First-principles data

r²SCAN+rVV10 gives La4 O1 Sb2 (I4/mmm) a field gradient Vzz (Sb) of -3.62 ×10²¹ V/m², a field gradient's asymmetry (Sb) of 0.00, a quadrupole coupling size (Sb) of 47.5 MHz, a highest NQR line (Sb) of 14.2 MHz, a field gradient Vzz (O) of 6.21 ×10²¹ V/m² and a field gradient's asymmetry (O) of 0.00.

SCAN gives ScHgAl (F-43m) a calculated least direct gap of 1.07 eV.

Boltzmann equation in r²SCAN gives Ag1 Cd1 Ga1 Te3 (Cm) a share of the lattice thermal conductivity that is tunnelling between modes in r2SCAN at 300 K of 3.49 %, a ratio of the best direction's lattice thermal conductivity to the worst's at 300 K by the Boltzmann equation in r2SCAN of 1.30, a lattice thermal conductivity in its worst direction at 300 K by the Boltzmann equation in r2SCAN of 1.68 W/(m K), a mean width of the phonons, as a share of their frequency, in r2SCAN at 300 K of 3.3 % and a mean lattice thermal conductivity at 300 K by the Boltzmann equation in r2SCAN of 1.89 W/(m K).

r²SCAN predicts that a B6 O13 Zn4(110) slab (I$\bar{4}$3m) (terminated by a half-occupied layer of Zn, with 2 O beneath and, on the other side, terminated by a half-occupied layer of Zn, with 3 O beneath) has a mean surface energy of 1.25 J/m², a filled surface states above valence top of 0.72 eV, an empty surface states below conduction bottom of 1.11 eV and a mean tensile surface stress averaged over directions of 0.7 N/m.

r²SCAN predicts that SrVH2O (I4/mcm) has an electron mass (in the ab plane) of 1.9 m_e and an electron mass (along c) of 2.4 m_e.

HSE06 + spin-orbit coupling predicts that hole-type charge carriers in B1 Ba3 O3 P1 (P6$_{3}$/mmc) has a Seebeck coefficient at 900 K (doping 1e+18 per cm³) of 712 μV/K, a Seebeck coefficient at 900 K (doping 1e+19 per cm³) of 514 μV/K and a Seebeck coefficient at 900 K (doping 1e+20 per cm³) of 314 μV/K.

r²SCAN+rVV10 predicts that Cl8 Cs6 Mg1 (Fm$\bar{3}$m) has an energy of formation of -2.27 eV/atom.

r²SCAN predicts that Ru5 Ti4 Y1 (P4/mmm) has a bulk modulus of 196 GPa.

r²SCAN+U gives CaV(BO3)2 (P-1) an elastic constant (C44) of 49.1 GPa, an elastic constant (C55) of 48.9 GPa, an elastic constant (C66) of 79.7 GPa, an elastic constant (C14) of 23.0 GPa, an elastic constant (C15) of 17.0 GPa and an elastic constant (C16) of -23.6 GPa.

r²SCAN gives Ge1 Mg1 O4 Zn1 (P4$_{1}$22) (T = 600 K) a lattice thermal conductivity of 6.0 W/(m K), an isotopically pure lattice thermal conductivity of 6.0 W/(m K), a lattice thermal conductivity in 100 nm grains of 3.7 W/(m K), a lattice thermal diffusivity of 1.6 mm²/s, an isochoric heat capacity of 3.74 MJ/(m³ K) and a heat capacity weighted anharmonic linewidth percent of frequency of 3.7.

As measured, HgSe (F-43m) has a surface ionisation energy of 5.8 eV (photoelectric threshold). r²SCAN+rVV10 gives a cinnabar-type HgSe(10$\bar{1}$0) slab a surface ionization energy of 5.68 eV.

r²SCAN+rVV10 predicts that F8 Sb2 Sn1 (C2/m) has a hole mass (at 9° from [10−1]) of 1.4 m_e, a hole mass (along b) of 6.1 m_e and a hole mass (at 30° from the normal to the ab plane) of 13 m_e.